| crystal | space group | system | functional | remark | result |
|---|---|---|---|---|---|
| Zr4SeS | C2/m | - | r²SCAN+SOC | - | DOS near E_F (about ±0.4 eV) 0.544 states/eV per atom |
| triclinic Se4SnZr | P-1 | - | LDA | - | DOS near E_F (about ±0.4 eV) 0.327 states/eV per atom |
| trigonal As3Ga2In4N3 | P3m1 | - | WC | - | DOS near E_F (about ±0.4 eV) 0.142 states/eV per atom |
| YScAu2Cd2 | P4/mmm | 1 + 1 superlattice | LDA | - | DOS near E_F (about ±0.4 eV) 0.483 states/eV per atom |
| monoclinic AsGa2N | Cm | neutral point defect V(Ga) (next to 2 N), 32 atoms per supercell | SG4 | - | DOS near E_F (about ±0.4 eV) 0.148 states/eV per atom |
| TiMo2Si2C5 | R3m | neutral Si vacancy (site 1 of 2), 40-atom cell | r2SCAN | - | DOS near E_F (about ±0.4 eV) 0.376 states/eV per atom |
| NiAs-type titanium(II) sulfide | - | - | LDA | - | DOS near E_F (about ±0.4 eV) 0.631 states/eV per atom |
| tetragonal LaB6 (lanthanum hexaboride) | P4/mmm | lattice parameters set to PuB6 values | rVV10 | - | DOS near E_F (about ±0.4 eV) 0.140 states/eV per atom |
| MnRu4Sn3 | I4/mmm | - | HSE06 | - | DOS near E_F (about ±0.4 eV) 0.274 states/eV per atom; largest atomic spin magnetic moment 4.298 Bohr magnetons |
| tetragonal Fe3PdTi4 | P4/mmm | neutral point defect Ti(Fe) (site 2 of 3), 32 atoms per supercell | r2SCAN | doubtful | DOS near E_F (about ±0.4 eV) 0.743 states/eV per atom; spin polarization near the Fermi level 3.83 %; total spin magnetic moment of the cell 7.085 Bohr magnetons; largest atomic spin magnetic moment 1.925 Bohr magnetons |
| monoclinic CLiTi2 | Cm | - | GAM | - | DOS near E_F (about ±0.4 eV) 0.786 states/eV per atom |
| monoclinic Hf3O2Zr | C2/m | - | PBEsol | - | DOS near E_F (about ±0.4 eV) 0.407 states/eV per atom; isotropic shear modulus μ (Hill approximation) 113.2 GPa; Hill Young's modulus E_H 280.7 GPa; largest normal-mode wavenumber at the simulation cell's Brillouin-zone center 453.1 cm⁻¹; mixing enthalpy with respect to Pnnm Zr2O and Pnnm Hf2O 0.776 meV atom⁻¹; Poisson's ratio (Voigt–Reuss–Hill average) 0.239 |
| tetragonal InSe4Sn2 | I-42d | - | PBEsol | - | DOS near E_F (about ±0.4 eV) 0.264 states/eV per atom |
| tetragonal Ni3PtSi4Y2 | P-4m2 | - | r²SCAN+rVV10 | - | DOS near E_F (about ±0.4 eV) 0.439 states/eV per atom |
| rhombohedral Ni5PdPt2 | R3m | point defect Ag(Ni) (site 1 of 5), x_Ag = 5% | r2SCAN | - | DOS near E_F (about ±0.4 eV) 0.907 states/eV per atom; spin polarization near the Fermi level -66.91 %; total spin magnetic moment of the cell 17.9 Bohr magnetons; largest atomic spin magnetic moment 0.983 Bohr magnetons |
| hexagonal EuSiZn | P6_3/mmc | - | r²SCAN+SOC | - | DOS near E_F (about ±0.4 eV) 1.733 states/eV per atom; largest atomic spin magnetic moment 6.434 Bohr magnetons; maximum absolute local orbital moment 0.421 Bohr magnetons |
| trigonal Mo3NbSe6Te2 | P3m1 | neutral point defect V(Mo) (site 2 of 3), 36 atoms per supercell | LDA | - | DOS near E_F (about ±0.4 eV) 0.462 states/eV per atom |
| tetragonal Ag3CrS4 | I-42m | - | vdW-DF-C09 | - | DOS near E_F (about ±0.4 eV) 0.336 states/eV per atom; spin polarization near the Fermi level 67.96 %; largest atomic spin magnetic moment 1.170 Bohr magnetons |
| tetragonal AlAu4Sn3Sr2 | P-4m2 | neutral point defect V(Au) (site 2 of 3), 30 atoms per supercell | r²SCAN+SOC | - | DOS near E_F (about ±0.4 eV) 0.407 states/eV per atom |
| trigonal S5TaTe3W3 | P3m1 | (0001) in-plane biaxial strain of -1.5% | rev-vdW-DF2 | - | DOS near E_F (about ±0.4 eV) 0.256 states/eV per atom; total energy per atom referenced to zero strain 6.877 meV atom⁻¹; avg. in-plane stress (+ = tension) -3.558 GPa |
| Zr8Au2GaPd | P422 | on the lattice of Zr8Cu2GaPd | PBEsol | - | DOS near E_F (about ±0.4 eV) 1.117 states/eV per atom |
| tetragonal HfIn2Zn2Zr3 | I4mm | - | r2SCAN | - | DOS near E_F (about ±0.4 eV) 0.767 states/eV per atom; largest normal-mode wavenumber at the simulation cell's Brillouin-zone center 224.5 cm⁻¹; mixing enthalpy with respect to P4/mmm Zr2ZnIn and P4/mmm Hf2ZnIn -1.580 meV atom⁻¹ |
| tetragonal Ni3W | P4/mmm | - | PBEsol | - | DOS near E_F (about ±0.4 eV) 1.471 states/eV per atom |